r²SCAN run on BaNiSbH2 (P63/mmc, No. 194) finished: unscreened plasma energy of free electrons = 3.87 eV, least unscreened plasma energy over polarisations = 3.76 eV, lowest plasmon = 11.95 eV, sunlight absorbed by an opaque piece = 54 %, daylight through a 10 nm film = 48 %, width of hyperbolic range = 0.00 eV
r²SCAN run on Ac3NpN4 (Pmn21, No. 31) finished: magnetic moment = 0.00 μB/atom
r²SCAN run on CaSnO3 (R-3c), 119Sn Mössbauer spectrum finished: isomer shift against CaSnO3 or SnO2 (Sn) = 0.02 mm/s, quadrupole splitting (Sn) = -0.16 mm/s, field gradient Vzz (Sn) = 1.95 ×10²¹ V/m², field gradient's asymmetry (Sn) = 0.00
r²SCAN run on NbNiRu (Amm2, No. 38), Ru-99 Mossbauer data finished: mean isomer shift against Ru metal = 0.02 mm/s
r2SCAN+rVV10 run on CuPdBr4 (C2/m, No. 12) finished: electron mass (at 8° from [101]) = 3.8 m_e, electron mass (along b) = 5.8 m_e
HSE06, without spin-orbit coupling run on lithium borocarbide (LiBC) (P63/mmc, No. 194) finished: calculated band gap in the photodiode = 1.60 eV
r²SCAN run on α-ThSi2-type americium disilicide finished: plasma frequency = 2.29 eV, rms Fermi velocity = 3.77 ×10⁵ m/s, resistivity times mean free path = 38.2 ×10⁻¹⁶ Ω m², lowest plasma frequency = 1.98 eV, highest plasma frequency = 2.43 eV, resistivity times mean free path along best axis = 33.7 ×10⁻¹⁶ Ω m²
r²SCAN run on BiMg2IrO8 (Cmmm, No. 65) finished: rms displacement along one axis at 0 K (Bi) = 0.029 Å, rms displacement along one axis at 0 K (Mg) = 0.051 Å, rms displacement along one axis at 0 K (Ir) = 0.026 Å, rms displacement along one axis at 0 K (O) = 0.056 Å